DFT results

1. NbMoRuPt (space group Pmmm, #47): r2SCAN+SOC unit cell volume (Z = 1) 61.30 Å³
2. Cu7Se4 (space group P-43m): r2SCAN unit cell volume 185.6 Å³, number of atoms in the cell 11, volume per atom 16.87 Å³
3. dialuminum trisulfide (space group Imm2, #44): PET-OMAD-S (machine-learned potential) unit cell volume 212.9 Å³, number of formula units Z 2, volume per atom 21.29 Å³
4. SrPt2Cd4 (space group P42/mnm, #136): r2SCAN unit cell volume 306.9 Å³, number of formula units Z 2
5. Al7P5Sb2 (space group R3m): HSE06 unit cell volume (hexagonal axes) 957.8 Å³, number of formula units Z 3
6. Mn4CoGe3 (space group P-31m, #162): r2SCAN unit cell volume 221.3 Å³, number of formula units Z 2
7. YbPdAu4 (space group F-43m, #216): HSE06 unit cell volume 469.3 Å³, number of formula units Z 4
8. Ga4AlP2As3 (space group R3m, #160): PBE+D4 unit cell volume (hexagonal axes) 653.0 Å³, number of formula units Z 3
9. ScCoGe (space group Pnma, #62): r2SCAN unit cell volume (Z = 4) 184.8 Å³
10. Ta3W6NbMo2 (space group Immm, #71): r2SCAN+D3(BJ)-ATM+SOC unit cell volume (24 atoms) 391.5 Å³
11. Fe6AlGaSi4 (space group I4/mmm, #139): mBEEF unit cell volume 250.5 Å³, number of formula units Z 2
12. Hg32Be7TcSe40 (space group P-4): r2SCAN+rVV10 unit cell volume (80 atoms) 2103 Å³, volume per atom 26.29 Å³
13. Hf2CN (space group P4/mmm, #123): optB86b-vdW unit cell volume 47.82 Å³, number of formula units Z 1
14. AuNaTe4 (space group P2/c, #13): PET-MAD-S 1.6 (machine-learned potential) (remark: doubtful: it relaxed to a cell whose proportions differ from the given one's by over 8%) unit cell volume (12 atoms) 403.8 Å³
15. HfGa12 (space group Fm-3m, #225): PBEsol (remark: doubtful: two programs disagree under PBEsol) unit cell volume (52 atoms) 1144 Å³
16. InMoS2 (space group P63/mmc, #194): r2SCAN+rVV10 unit cell volume (Z = 2) 159.2 Å³
17. FePd3Ni4 (space group I4/mmm, #139): EAM (force field) unit cell volume 203.1 Å³, number of formula units Z 2
18. titanium(IV) oxide-II (space group Pbcn, #60): r2SCAN unit cell volume 122.6 Å³, number of formula units Z 4, volume per atom 10.22 Å³
19. Ti2PtNiAl2 (space group P-6m2, #187): PBEsol unit cell volume 86.02 Å³, number of formula units Z 1
20. Ca5In2Te3Cl10 (space group R-3m): r2SCAN+rVV10 unit cell volume (hexagonal axes, 60 atoms) 1714 Å³
21. Na2Li2SrBi2 (space group R-3m, #166): HSE06+D3 unit cell volume (hexagonal axes) 535.9 Å³, number of atoms in the cell 21
22. LiAgGa2Se4 (space group I-4, #82): PBEsol unit cell volume 378.0 Å³, number of formula units Z 2
23. Au2Ag5 (space group C2/m, #12): EAM (force field) unit cell volume 236.0 Å³, number of atoms in the cell 14, volume per atom 16.86 Å³
24. AuRhTe2 (space group R-3m, #166): r2SCAN unit cell volume (hexagonal axes, 12 atoms) 324.0 Å³, volume per atom 27.00 Å³